Calculated properties

At the HSE06 on a learned potential's paths level, O hopping between interstitial positions in tetragonal magnesium orthotitanate (path: the easiest) shows a migration barrier of 0.27 eV.
At the CCSD(T) embedded in RPA+ level, Mg hopping between interstitial positions in rutile tin dioxide (+2 charge state) (remark: this method missed its lab check) shows a migration barrier (along [0 0 1]) of 0.29 eV.
At the HSE06 level, He hopping between interstitial positions in zinc-blende ZnTe (neutral) (remark: this method missed its lab check) shows a migration barrier (in all three dimensions) of 0.57 eV.
According to HSE06 on a learned potential's paths, Ba diffusion via vacancies in Ruddlesden-Popper barium orthostannate (I4/mmm, no. 139) (ion charge: 2, path: the easiest) has a migration barrier of 1.68 eV.
At the r2SCAN on a learned potential's paths level, O migration by the vacancy mechanism in Ca3Ru2O7 (Cmc21) (path: the easiest) shows a migration barrier of 1.30 eV.
According to r²SCAN, Au hopping between interstitial positions in hexagonal boron nitride (-1 charge state) has a migration barrier (within the (0 0 1) plane) of 0.27 eV.
According to HSE06, Pd hopping between interstitial positions in rhombohedral lithium tantalate (neutral) (remark: In r2SCAN a form with the displaced host atom further from the guest, or the host further rearranged, lies up to 0.4 eV below the lowest compact form) has a migration barrier (within the (0 0 1) plane) of 0.50 eV.
At the HSE06 on a learned potential's paths level, Y migration by the vacancy mechanism in rock-salt YN (Fm-3m) (charge: 3, path: the easiest) shows a migration barrier of 3.00 eV.
At the r²SCAN level, Ge diffusion via vacancies in rutile germanium dioxide (-4 charge state) (remark: not checked against measurements) shows a migration barrier (one hop, over the shortest distance, 2.87 Å) of 2.08 eV.
At the RPA+ on r2SCAN's orbitals level, diffusion of C-site Ge via C vacancies in diamond-cubic carbon (-2 charge state) (remark: r2SCAN's own value at that k-point differs by 0.54 eV from that with the cell's usual sampling, so the defect's levels disperse or its state differs; this method missed its lab check) shows a migration barrier (in all three dimensions) of 8.39 eV.
According to r²SCAN, V migration by the interstitial mechanism in MgO (Fm-3m) (rock-salt, charge +3, unpaired electrons: 2) (remark: In r2SCAN a form with the displaced host atom further from the guest, or the host further rearranged, lies up to 0.7 eV below the lowest compact form) has a migration barrier (in all three dimensions) of 0.75 eV.
According to HSE06 on a learned potential's paths, Tl diffusion via vacancies in cubic S₄TaTl₃ (I4̄3m, no. 217) (ion charge: 1, path: the easiest) has a migration barrier of 0.14 eV.